[DFT (r2SCAN)] ZnMgCaAs2 (#156): conventional cell volume = 109.8 Å³, number of atoms in the cell = 5
[HISS] La2Pd3 (Immm): conventional cell volume (Z = 2) = 227.8 Å³, volume per atom = 22.78 Å³
[PBE+D3(BJ)] In2PI (#160): conventional cell volume (hexagonal axes, 12 atoms) = 405.3 Å³
[DFT (r2SCAN)] Ti2Ge (#140): conventional cell volume (Z = 4) = 193.8 Å³